{"compound": "VZr5C6", "space_group": "C2/m", "method": "PBEsol", "unit cell volume (Z = 2) [Å³]": 289.8}